Computed values

| formula | symmetry | case | functional | result |
|---|---|---|---|---|
| RbCoO2 | P63/mmc | - | HSE06+BSE | lowest dipole-allowed exciton energy 3.595 eV |
| NaYRuH6 | F-43m | -1.6% biaxial strain in the (111) plane | HSE06+BSE | lowest dipole-allowed exciton energy 3.593 eV; index of refraction n at a wavelength of 589 nm accounting for electron-hole attraction 2.376 |